Simulation summary

CrPu(BO3)2 [R-3] | r2SCAN+U | electron DOS mass mde 20 m_e | Nc at 300 K 2.2e+21 cm^-3 | energy separation to the next conduction band of the same spin 0.00 eV | separation between Ec↑ and Ec↓ 1.12 eV | hole density-of-states effective mass 41 m_e | Nv at 300 K 6.5e+21 cm^-3
CuAu-ordered copper aluminum sulfide | DFT-r2SCAN | dω_max/dP 5.0 cm-1/GPa | −d ln ω_max/d ln V 0.99 | lowest Grüneisen parameter among modes from 50 cm-1 upward -0.4 | K0 90 GPa [experiment: CuAlS2 (chalcopyrite, I-42d): bulk modulus 94 GPa]
Ti5Fe4Ir [P4/mmm] | DFT-r2SCAN (remark: doubtful) | calculated density 7.980 g cm⁻³ | nearest-neighbor distance averaged over all atoms 2.579 Å | lattice constant a 3.000 Å | c-axis length 15.15 Å | average distance from the Ir site to its 14 nearest neighbors 2.828 Å
Zr2PdGe2 [C2/m] | DFT-r2SCAN (remark: metallic, and in good metals electrons carry most of the heat) | B/G 2.24 | longitudinal speed of sound 5.44 km/s | shear-wave speed cs 2.88 km/s | Debye-averaged speed of sound 3.22 km/s | Debye temperature (ΘD) 365 K | minimum phonon thermal conductivity 0.91 W m⁻¹ K⁻¹
SrCaLaBiO6 [Pc] | DFT-r2SCAN | ΔHf -2.65 eV per atom
In2Ga3As2Sb3 [Imm2] | DFT-r2SCAN | wavenumber of the lowest-lying optical phonon at the Brillouin zone centre (negative if imaginary) 38.65 cm^-1
Sr2AlGeP [P21/m], (010) surface, 16.9 Å film | HISS | calculated direct gap Eg,dir 0.931 eV
Cu3NbSe2S2 [Cmm2] | DFT-HSE06 | calculated electronic band gap 2.32 eV
chromium palladium phosphide CrPdP [P-62m], (10-10) surface plane, Cr termination above P | DFT-r2SCAN | site-projected magnetic moment of the outermost Cr atoms 3.35 Bohr magnetons
Fe5Rh intermetallic [C2/m], (100) surface plane, 12.9 Å film | DFT-PBEsol | net magnetic moment μ 2.34 μB/atom
hafnium niobium molybdenum nitride HfNbMo2N4 [P-3m1], P-3m1 order with 33% unlike pairs | AM05 | DOS within ~0.4 eV of EF 0.486 states/eV per atom
Ca2PdGa6 intermetallic [P-3m1] | DFT-r2SCAN | elastic shear modulus 26.4 GPa | Young's modulus of elasticity 70.5 GPa | Poisson's coefficient ν 0.33 | calculated density 5.87 g cm⁻³ | bulk modulus of elasticity 69.8 GPa | universal anisotropic index 0.36
HgSn(BO3)2 [R-3] | DFT-HSE06 | calculated Eg^dir 3.82 eV | calculated band gap in the presence of spin-orbit coupling 3.48 eV | calculated density 6.57 g cm⁻³ | signed distance to the hull of all other phases (positive above) 26 meV per atom
promethium terbium indium selenide Pm2TbIn3Se6 [C2/m] | r2SCAN+rVV10 (remark: 4f levels left out) | energy above the ground-state hull 64 meV per atom | calculated density 6.06 g cm⁻³
sodium scandium indium iodide Na2ScInI6 [R3] | r2SCAN+rVV10 | nearest-neighbour bond length d(Sc–I) 2.89 Å | nearest-neighbour bond length d(Na–I) 3.13 Å | nearest-neighbour bond length d(In–I) 3.30 Å
neodymium palladium silicide NdPd2Si2 [I4/mmm] | DFT-r2SCAN | elastic shear modulus 62.5 GPa | Young's modulus of elasticity 162 GPa | Poisson's coefficient ν 0.30 | calculated density 7.76 g cm⁻³ | bulk modulus of elasticity 135 GPa | universal anisotropic index 0.26
fcc iridium [Fm-3m] | PBEsol+SOC | λe-ph 0.40 | critical temperature for superconductivity 0.37 K | superconducting Tc from anisotropic theory 0.41 K | superconducting transition temperature from the McMillan formula 0.40 K | critical temperature Tc estimated with the Allen–Dynes equation 0.41 K | superconducting gap parameter Δ 0.056 meV [experiment: electron–phonon coupling constant 0.34 (by McMillan's formula), superconducting temperature 0.11 K (fcc)]
Sc3Zn4Al2 intermetallic [C2/m] | DFT-r2SCAN | ΔHf -0.46 eV per atom
rubidium mercury fluoride Rb3HgF6 [P21/c] | DFT-r2SCAN | nearest-neighbour bond length d(Hg–F) 2.09 Å | nearest-neighbour bond length d(Rb–F) 2.69 Å
Ca3SeF3 [R-3] | DFT-r2SCAN | interstitial electron count per f.u. 0.46
amorphous Si68P16Ti16 oxide | r2SCAN with HSE06's shift (remark: a learned potential made the glass) | calculated Tauc-plot optical bandgap 4.63 eV | index of refraction (n) for 633 nm light 1.567
pyrochlore Y2Mn2O7 | r2SCAN+U | bulk elastic modulus 205 GPa
Cs3Li2Br5 [Imm2] | LAK | calculated electronic band gap 5.15 eV
Sc3Au2In [P-3m1] | DFT-r2SCAN | interband ε2 at 0.5 eV 69 | interband ε2 at 0.75 eV 35 | interband ε2 at 1 eV 26 | interband ε2 at 1.25 eV 25 | interband ε2 at 1.5 eV 21 | interband ε2 at 2 eV 16
trirutile zinc tantalate, Ta 4f7/2 photoelectron line | DFT-HSE06 | binding energy below the valence band edge 23.06 eV
Rh5Zn4Al intermetallic [P4/mmm] | DFT-r2SCAN | nearest-neighbour bond length d(Rh–Al) 2.56 Å | nearest-neighbour bond length d(Rh–Zn) 2.57 Å
hexagonal chromium monohydride | DFT-PBE | elastic modulus C33 470 GPa | elastic modulus C44 190 GPa | elastic modulus C66 134 GPa
FrDyCdSe3 [Cmcm] | r2SCAN+rVV10 shifted to the HSE06 gap (remark: 4f levels left out) | direct absorption edge (α = 1 μm⁻¹) 3.07 eV | calculated optical absorption onset relative to Eg 0.11 eV | direct absorption edge (α = 10 μm⁻¹) 3.58 eV | direct optical absorption coefficient α at λ = 589 nm 0.00 per μm | ideal solar cell efficiency for a 0.5 μm thick absorber with direct absorption only 3.9 %
AlGaAs2(112) (P-4m2) [zincblende (110)] on CdZnTe2(100) (P-4m2) [zincblende (110)] | r2SCAN+rVV10 | ideal work of separation 0.39 J/m2 | minimum atom–atom distance between film and substrate 2.52 Å | interface dipole 0.15 eV
HfGeO4 [I41/a], Pd substituting for Hf, 1 in 8 | DFT-r2SCAN | substitutional energy 12.48 eV
Ga3PAs2 [C2/m], C2/m order with 50% unlike pairs | PET-OMat-S (machine-learned potential) | ΔHf -0.01 eV per atom
α-V2O5 [Pmmn], +1% biaxial strain in the (001) plane, other dimensions held | DFT-r2SCAN | nearest-neighbor distance averaged over all atoms 1.692 Å | shortest O–neighbor distance in the first coordination shell 1.573 Å | distance from oxygen to the furthest atom in its first coordination sphere 2.038 Å